First-principles data

Task: estimate the r²SCAN result for Lu₃Ni₆Si₂ in Im3̄m, no. 229.
Answer: vib. entropy (50 K) 29 J/(mol K), vib. entropy (100 K) 107 J/(mol K), vib. entropy (200 K) 246 J/(mol K), vib. entropy (298 K) 344 J/(mol K), vib. entropy (600 K) 528 J/(mol K) and vib. entropy (1000 K) 667 J/(mol K)

Q: What does r²SCAN give for FeCo4Al5 in P4/mmm?
A: The vib. entropy (50 K) is 5 J/(mol K), the vib. entropy (100 K) is 36 J/(mol K), the vib. entropy (200 K) is 130 J/(mol K), the vib. entropy (298 K) is 209 J/(mol K), the vib. entropy (600 K) is 369 J/(mol K) and the vib. entropy (1000 K) is 493 J/(mol K).

Q: What does r2SCAN+U give for AgC₂FeO₆ in R3̄, no. 148?
A: The vib. entropy (50 K) is 16 J/(mol K), the vib. entropy (100 K) is 52 J/(mol K), the vib. entropy (200 K) is 123 J/(mol K), the vib. entropy (298 K) is 180 J/(mol K), the vib. entropy (600 K) is 309 J/(mol K) and the vib. entropy (1000 K) is 421 J/(mol K).

Task: estimate the r²SCAN result for Cs₂F₆GaLi in P3̄m1, no. 164.
Answer: vib. entropy (50 K) 47 J/(mol K), vib. entropy (100 K) 114 J/(mol K), vib. entropy (200 K) 223 J/(mol K), vib. entropy (298 K) 305 J/(mol K), vib. entropy (600 K) 466 J/(mol K) and vib. entropy (1000 K) 590 J/(mol K)

Task: estimate the r²SCAN result for AgCuF₆Pd in P4₂nm, no. 102.
Answer: vib. entropy (50 K) 25.2 J/(mol K), vib. entropy (100 K) 79.2 J/(mol K), vib. entropy (200 K) 180.9 J/(mol K), vib. entropy (298 K) 256.5 J/(mol K), vib. entropy (600 K) 404.1 J/(mol K) and vib. entropy (1000 K) 516.6 J/(mol K)

Q: What does r2SCAN+rVV10 give for K2NaAlP2 in Ibam?
A: The vib. entropy (50 K) is 17.4 J/(mol K), the vib. entropy (100 K) is 60.0 J/(mol K), the vib. entropy (200 K) is 134.4 J/(mol K), the vib. entropy (298 K) is 187.2 J/(mol K), the vib. entropy (600 K) is 286.8 J/(mol K) and the vib. entropy (1000 K) is 362.4 J/(mol K).

Q: What does r2SCAN+rVV10 give for ordered Sr₀.₂₅Ca₀.₇₅Te in Cmmm, no. 65?
A: The vib. entropy (50 K) is 12.2 J/(mol K), the vib. entropy (100 K) is 33.6 J/(mol K), the vib. entropy (200 K) is 63.8 J/(mol K), the vib. entropy (298 K) is 82.8 J/(mol K), the vib. entropy (600 K) is 117.0 J/(mol K) and the vib. entropy (1000 K) is 142.4 J/(mol K).

Q: What does r²SCAN give for KO₁₂Sb₃Zn₄ in R3, no. 146?
A: The vib. entropy (50 K) is 26 J/(mol K), the vib. entropy (100 K) is 102 J/(mol K), the vib. entropy (200 K) is 262 J/(mol K), the vib. entropy (298 K) is 400 J/(mol K), the vib. entropy (600 K) is 698 J/(mol K) and the vib. entropy (1000 K) is 940 J/(mol K).

Task: estimate the r²SCAN result for CdSnYb in P6̄2m, no. 189.
Answer: vib. entropy (50 K) 28.2 J/(mol K), vib. entropy (100 K) 66.9 J/(mol K), vib. entropy (200 K) 114.3 J/(mol K), vib. entropy (298 K) 143.4 J/(mol K), vib. entropy (600 K) 195.3 J/(mol K) and vib. entropy (1000 K) 233.4 J/(mol K)

Q: What does r²SCAN give for Ba₆O₁₈PtTi₅ in P3m1, no. 156?
A: The vib. entropy (50 K) is 51 J/(mol K), the vib. entropy (100 K) is 183 J/(mol K), the vib. entropy (200 K) is 447 J/(mol K), the vib. entropy (298 K) is 666 J/(mol K), the vib. entropy (600 K) is 1128 J/(mol K) and the vib. entropy (1000 K) is 1497 J/(mol K).

Task: estimate the r²SCAN result for Ca3MoO6 in R-3.
Answer: vib. entropy (50 K) 8 J/(mol K), vib. entropy (100 K) 38 J/(mol K), vib. entropy (200 K) 118 J/(mol K), vib. entropy (298 K) 188 J/(mol K), vib. entropy (600 K) 340 J/(mol K) and vib. entropy (1000 K) 462 J/(mol K)

Task: estimate the r2SCAN+U result for K2Mn(SeO4)2·2H2O in P-1.
Answer: vib. entropy (50 K) 44 J/(mol K), vib. entropy (100 K) 129 J/(mol K), vib. entropy (200 K) 276 J/(mol K), vib. entropy (298 K) 391 J/(mol K), vib. entropy (600 K) 642 J/(mol K) and vib. entropy (1000 K) 851 J/(mol K)

Q: What does r²SCAN give for double perovskite Ca₂O₆SbSc?
A: The vib. entropy (50 K) is 7 J/(mol K), the vib. entropy (100 K) is 37 J/(mol K), the vib. entropy (200 K) is 116 J/(mol K), the vib. entropy (298 K) is 186 J/(mol K), the vib. entropy (600 K) is 337 J/(mol K) and the vib. entropy (1000 K) is 458 J/(mol K).

Task: estimate the r2SCAN+U result for CoMnO₈P₂ in P2₁/m, no. 11.
Answer: vib. entropy (50 K) 8 J/(mol K), vib. entropy (100 K) 37 J/(mol K), vib. entropy (200 K) 113 J/(mol K), vib. entropy (298 K) 181 J/(mol K), vib. entropy (600 K) 342 J/(mol K) and vib. entropy (1000 K) 481 J/(mol K)

Task: estimate the r²SCAN result for AgLa₃Se₇Si in P6₃, no. 173.
Answer: vib. entropy (50 K) 66 J/(mol K), vib. entropy (100 K) 184 J/(mol K), vib. entropy (200 K) 354 J/(mol K), vib. entropy (298 K) 464 J/(mol K), vib. entropy (600 K) 667 J/(mol K) and vib. entropy (1000 K) 820 J/(mol K)

Task: estimate the r²SCAN result for Zn3BeS4 in P-43m.
Answer: vib. entropy (50 K) 16.8 J/(mol K), vib. entropy (100 K) 58.4 J/(mol K), vib. entropy (200 K) 140.0 J/(mol K), vib. entropy (298 K) 204.8 J/(mol K), vib. entropy (600 K) 332.8 J/(mol K) and vib. entropy (1000 K) 432.8 J/(mol K)

Q: What does r²SCAN give for PbAs2O4 in P21/c?
A: The vib. entropy (50 K) is 28.7 J/(mol K), the vib. entropy (100 K) is 68.6 J/(mol K), the vib. entropy (200 K) is 134.4 J/(mol K), the vib. entropy (298 K) is 185.5 J/(mol K), the vib. entropy (600 K) is 291.9 J/(mol K) and the vib. entropy (1000 K) is 377.3 J/(mol K).

Task: estimate the r2SCAN+rVV10 result for AlBa₃Sb₃ in Cmce, no. 64.
Answer: vib. entropy (50 K) 63.0 J/(mol K), vib. entropy (100 K) 146.3 J/(mol K), vib. entropy (200 K) 252.7 J/(mol K), vib. entropy (298 K) 319.2 J/(mol K), vib. entropy (600 K) 439.6 J/(mol K) and vib. entropy (1000 K) 527.8 J/(mol K)

Q: What does r2SCAN+rVV10 give for C₁₄H₁₄CdN₄S₂ in P2₁/c, no. 14?
A: The vib. entropy (50 K) is 74 J/(mol K), the vib. entropy (100 K) is 178 J/(mol K), the vib. entropy (200 K) is 340 J/(mol K), the vib. entropy (298 K) is 469 J/(mol K), the vib. entropy (600 K) is 788 J/(mol K) and the vib. entropy (1000 K) is 1106 J/(mol K).

Q: What does r²SCAN give for Ba2Cu7(AsO4)6 in P-1?
A: The vib. entropy (50 K) is 70 J/(mol K), the vib. entropy (100 K) is 234 J/(mol K), the vib. entropy (200 K) is 558 J/(mol K), the vib. entropy (298 K) is 819 J/(mol K), the vib. entropy (600 K) is 1392 J/(mol K) and the vib. entropy (1000 K) is 1864 J/(mol K).

Q: What does r²SCAN give for Cl₂Cu₂O₅Te₂ in P4̄, no. 81?
A: The vib. entropy (50 K) is 36 J/(mol K), the vib. entropy (100 K) is 101 J/(mol K), the vib. entropy (200 K) is 210 J/(mol K), the vib. entropy (298 K) is 293 J/(mol K), the vib. entropy (600 K) is 463 J/(mol K) and the vib. entropy (1000 K) is 598 J/(mol K).

Q: What does r2SCAN+rVV10 give for ordered CuIn₀.₅Ga₀.₅TeSe in C2, no. 5?
A: The vib. entropy (50 K) is 25.6 J/(mol K), the vib. entropy (100 K) is 64.4 J/(mol K), the vib. entropy (200 K) is 122.0 J/(mol K), the vib. entropy (298 K) is 159.2 J/(mol K), the vib. entropy (600 K) is 227.6 J/(mol K) and the vib. entropy (1000 K) is 278.4 J/(mol K).

Q: What does r2SCAN+U give for Fe₂La₃O₁₀ in C2/m, no. 12?
A: The vib. entropy (50 K) is 30 J/(mol K), the vib. entropy (100 K) is 92 J/(mol K), the vib. entropy (200 K) is 220 J/(mol K), the vib. entropy (298 K) is 330 J/(mol K), the vib. entropy (600 K) is 561 J/(mol K) and the vib. entropy (1000 K) is 746 J/(mol K).

Q: What does r²SCAN give for F₂INaO₂ in Cmcm, no. 63?
A: The vib. entropy (50 K) is 21.0 J/(mol K), the vib. entropy (100 K) is 56.4 J/(mol K), the vib. entropy (200 K) is 118.2 J/(mol K), the vib. entropy (298 K) is 164.4 J/(mol K), the vib. entropy (600 K) is 257.4 J/(mol K) and the vib. entropy (1000 K) is 331.2 J/(mol K).